Simulation summary

RbZnPS4 (space group P21/m) by r2SCAN+rVV10 -> nearest neighbours (P–S) 2.05 Å, nearest neighbours (Zn–S) 2.29 Å, nearest neighbours (Rb–S) 3.40 Å
BaZrTeO6 (space group P-31c) by HSE06 -> theoretical band gap 4.6 eV
Mo₁₄VW (space group Cmmm) by r2SCAN -> resistivity times mean free path along worst axis 7.52 ×10⁻¹⁶ Ω m²
As₃Fe₄O₁₆ (space group P4̄3m) by r2SCAN+U shifted to the HSE06 gap -> refractive index at long wavelengths 2.23, electronic permittivity 4.97, refractive index at 589 nm 2.40, onset of direct absorption at 1 per μm 1.58 eV, theoretical onset above band gap 0.01 eV, onset of direct absorption at 10 per μm 1.59 eV
KLi₃O₄Pb (space group P1̄), conduction electrons by r2SCAN + spin-orbit coupling -> Seebeck coefficient at 900 K (doping 1e+18 per cm³) -560 μV/K, Seebeck coefficient at 900 K (doping 1e+19 per cm³) -363 μV/K, Seebeck coefficient at 900 K (doping 1e+20 per cm³) -179 μV/K, Seebeck coefficient at 900 K (doping 1e+21 per cm³) -52 μV/K
MoO₁₂Sc₆ (space group R3̄), Mo self-interstitial by HSE06 -> transition level above valence band (+3/+2) 3.42 eV, transition level below conduction band (+3/+2) 0.37 eV
CO₁₄ (space group R3̄m) by HSE06+D3 (remark: doubtful: two programs disagree under rVV10) -> lattice constant c 9.514 Å
KAcTe2 (space group R-3m) by HSE06 -> theoretical least direct gap 2.98 eV, theoretical band gap with spin-orbit coupling 2.20 eV
AgCl₉Cs₃Sn₂ (space group P3̄m1) by r2SCAN+rVV10 -> unscreened plasma energy of free electrons 1.75 eV, least unscreened plasma energy over polarisations 1.51 eV, lowest plasmon 1.01 eV, interband onset 1.87 eV, width of clear window above plasmon 0.87 eV, sunlight absorbed by an opaque piece 85 %
Cd₂Cu₄GeS₈Si (space group Pm) by PBEsol -> volume 19 Å³/atom
Pt3RhTe8 (space group R-3m) by r2SCAN+rVV10 -> field gradient Vzz (Rh) 4.23 ×10²¹ V/m², field gradient's asymmetry (Rh) 0.00
C₂₂H₁₆N₂O₁₄ (space group P1̄) by r2SCAN+rVV10 -> shear modulus 9.6 GPa, Young's modulus 24.8 GPa, Poisson ratio 0.29, density 1.75 g/cm³, hydrostatic bulk modulus 16.9 GPa, universal anisotropy index 3.6